rhombohedral Sb (0001) on top of cubic SrTiO3 (110)
functional: r2SCAN+rVV10
remark: this method failed a lab check: work of separation
work of separation (WoS): 0.35 J/m²